Simulation summary

Calculations on orthorhombic LaNi₄Sn (Cmmm) with PET-OMat-S (machine-learned potential) yield a volume per atom of 16.1 A^3/atom.

With r2SCAN+rVV10, we obtain for triclinic KY₂CuBr₈ (P1̄) a mean Bader atomic volume of potassium of 21.0 Å³, a mean Bader atomic volume of yttrium of 15.0 Å³, a mean Bader atomic volume of copper of 18.3 Å³ and a mean Bader atomic volume of bromine of 39.4 Å³.

With DFT-r2SCAN, we obtain for rhombohedral KNbO3 (R3m) (+0.5% uniaxial strain along [1-100]) (remark: doubtful: the cells may differ in a second way, such as a distortion that only some of them made, so their differences needn't come from the stated change) an E_strained − E_unstrained of 0.006 meV per atom and a uniaxial stress (+ tensile, − compressive) of 0.107 GPa.

With DFT-r2SCAN, we obtain for cubic Nb₆IrPt (Pm3̄) an electronic density of states near the Fermi level (within about 0.4 eV) of 0.849 states/eV per atom, an isotropic shear modulus μ (Hill approximation) of 99.39 GPa, a Young's modulus (Voigt–Reuss–Hill average) of 260.2 GPa, a maximum zone-centre phonon frequency ω_max of the modelled cell of 279.5 cm-1, a Nb₃Pt–Nb₃Ir mixing energy (Pm3̄n endmembers as reference) of -1.791 meV per atom and a polycrystalline Poisson's ratio ν (Hill average) of 0.309.

With r2SCAN+rVV10, we obtain for tetragonal Na₂CdSnTe₄ (I4̄) an E_f of -0.61 eV atom⁻¹.

Calculations on ullmannite-type NiSbSe with DFT-r2SCAN yield a plasma energy of 2.93 eV, a √⟨v_F²⟩ of 3.55 ×10⁵ m/s and a ρ_0λ product of 22.8 ×10⁻¹⁶ Ω m².

Calculations on triclinic C₁₀H₁₀Cl₄CuN₂S (P1̄) with r2SCAN+rVV10 yield a splitting between the top valence band and the next same-spin band of 0.26 eV.

Calculations on a-SiN:H (67 at.% Si, 17 at.% N and 16 at.% H, mass density 2.361 g cm⁻³) with r2SCAN+rVV10 (remark: a learned potential made the glass) yield a Young's modulus of 117.734 GPa, an average coordination number of 3.796, an average bond distance of 2.155 Å, a formation energy of -0.118 eV atom⁻¹ and a hydrostatic pressure of 1.343 GPa.